crystal	symmetry	case	theory	median mean free path Λ of thermal energy carriers [nm]	median v_g of heat-carrying phonons [km s⁻¹]	median relaxation time of heat-carrying phonons [ps]
holmium oxysulfate	C2/c	at a temperature of 600 K	DFT-r2SCAN	3.8	2.2	2.1
CuGeF6	P-1	at a temperature of 600 K	DFT-r2SCAN	5.6	2.5	2.0
rhombohedral dysprosium oxide fluoride	-	at a temperature of 300 K	DFT-r2SCAN	23	2.8	8.4
chalcopyrite CuInSe2	I-42d	at 300 K	DFT-r2SCAN	290	2.1	120